First-principles data

Fe5Co6Si4 (P-4m2)
functional: DFT-r2SCAN
conventional cell volume: 169.2 Å³
number of formula units Z: 1

Rh5AgSn2 (Cmmm)
functional: DFT-r2SCAN
conventional cell volume: 248.6 Å³
number of formula units Z: 2
volume per atom: 15.54 Å³

CdRh2S4 (Fd-3m)
functional: DFT-r2SCAN
conventional cell volume (Z = 8): 1062 Å³

La(SeO4)F (C2/m)
functional: DFT-r2SCAN
conventional cell volume: 478.0 Å³
number of formula units Z: 4
volume per atom: 17.07 Å³

Nb2O5 (Pbam)
functional: DFT-r2SCAN
conventional cell volume: 240.1 Å³
number of atoms in the cell: 14

Sc2V4In3C3 (C2/c)
functional: DFT-r2SCAN
conventional cell volume (Z = 4): 704.6 Å³

Zr5Pb3 (P6_3/mcm)
functional: DFT-r2SCAN
conventional cell volume (Z = 2): 377.8 Å³

Cu2ZnIn2S5 (Cm)
functional: DFT-HSE06
conventional cell volume: 424.7 Å³
number of formula units Z: 2

Rb2AgRhCl6 (P-3m1)
functional: PET-OMat-S+D3(BJ) (machine-learned potential)
conventional cell volume (10 atoms): 271.8 Å³

ZrSb (P6_3/mmc)
functional: r2SCAN+rVV10
conventional cell volume (4 atoms): 101.1 Å³

Ba6Mg19In4 (F-43m)
functional: DFT-r2SCAN
conventional cell volume (Z = 4): 3431 Å³

TaPt5 (Cmmm)
functional: PET-OMat-S (machine-learned potential)
conventional cell volume (12 atoms): 190.1 Å³

Ti4In3 (P6/mmm)
functional: HSE03
conventional cell volume: 132.6 Å³
number of atoms in the cell: 7

NbSi3C4 (P3m1)
functional: DFT-PBE
conventional cell volume (Z = 2): 182.8 Å³
volume per atom: 11.42 Å³

AlFe (Pm-3m)
functional: PET-OMat-S (machine-learned potential)
conventional cell volume (2 atoms): 23.77 Å³

MgZn2WO6 (R3)
functional: DFT-HSE06
conventional cell volume (hexagonal axes, 30 atoms): 320.5 Å³

Cs3RbAu2P2 (Pm)
functional: MS-PBEl
conventional cell volume: 292.1 Å³
number of formula units Z: 1
volume per atom: 36.51 Å³

BaLaAl6 (P4/nmm)
functional: DFT-r2SCAN
conventional cell volume: 382.6 Å³
number of formula units Z: 2

C14H8Se2 (P21/c)
functional: r2SCAN+D3(BJ)
conventional cell volume (48 atoms): 551.1 Å³

Ti2PdN (R3m)
functional: DFT-PBEsol
conventional cell volume (hexagonal axes): 148.7 Å³
number of formula units Z: 3

Pd5Ag2Te (I4mm)
functional: DFT-PBEsol
conventional cell volume (16 atoms): 256.7 Å³
volume per atom: 16.04 Å³

CaLaS2F (P4/nmm)
functional: vdW-DF-cx
conventional cell volume (10 atoms): 223.0 Å³
volume per atom: 22.30 Å³

LaCo2In2B (P4/mmm)
functional: SOGGA
conventional cell volume (6 atoms): 99.94 Å³

rock-salt NaBr
functional: PBE0
conventional cell volume: 214.8 Å³
number of formula units Z: 4
volume per atom: 26.85 Å³